Calculated properties

## rutile HfO2
r2SCAN results
volume of the conventional unit cell (6 atoms): 75.38 Å³

## Zn10S6Te3Se in P1
PBEsol results
cell volume V: 437.0 Å³
number of formula units Z: 1

## Cu
EAM (force field) results
unit cell volume: 47.24 Å³
number of atoms in the cell: 4
volume per atom: 11.81 Å³

## trigonal In6PAs5 in P3m1, no. 156
PET-MAD-S 1.6+D3(BJ) (machine-learned potential) results
volume of the conventional unit cell: 330.4 Å³
number of formula units Z: 1

## tetragonal Pb5Cl2Br8 in P4/n, no. 85
PBEsol results
conventional cell volume: 880.8 Å³
number of formula units Z: 2

## Fr2EuAgBr6 in Fm-3m
r2SCAN+rVV10 results
unit-cell volume: 1426 Å³
number of formula units Z: 4
volume per atom: 35.65 Å³

## cubic IrPdHf2 in Fm-3m, no. 225
r2SCAN results
volume of the unit cell: 283.3 Å³
number of formula units Z: 4
volume per atom: 17.70 Å³

## orthorhombic Zr2TiO6 in Pbcn, no. 60
r2SCAN results
volume of the conventional unit cell (Z = 4): 393.5 Å³

## monoclinic Ca4PtAu in C2/c, no. 15
r2SCAN results
unit cell volume (24 atoms): 696.1 Å³

## orthorhombic Fe3GaGe2 in Cmmm, no. 65
r2SCAN results
volume of the unit cell: 174.9 Å³
number of atoms in the cell: 12

## orthorhombic SrInP in Pnma, no. 62
PET-MAD-S 1.6 (machine-learned potential) results
unit cell volume (Z = 4): 330.5 Å³
volume per atom: 27.54 Å³

## Nb2WAl3 in R-3m
r2SCAN results
unit cell volume (hexagonal axes): 291.7 Å³
number of atoms in the cell: 18
volume per atom: 16.20 Å³

## orthorhombic FeBeSi in Fdd2, no. 43
r2SCAN results
cell volume (24 atoms): 229.7 Å³
volume per atom: 9.570 Å³

## trigonal K4(SO4)Te in P3m1, no. 156
r2SCAN+rVV10 results
cell volume V (Z = 1): 216.3 Å³

## orthorhombic La3YS4 in Cmmm, no. 65
r2SCAN results
unit cell volume (Z = 2): 390.5 Å³

## SrPbPCl in Pmm2
rVV10 results
cell volume (4 atoms): 155.4 Å³